## In3PAs2 (space group No. 44)
DFT-PBEsol results
conventional cell volume (Z = 2): 327.2 Å³